{"compound": "Hf3Mn2In", "space_group": "Cmmm", "method": "MACE-MPA-0 (machine-learned potential)", "lowest optical phonon at the zone centre (negative if imaginary) [cm⁻¹]": 33.96}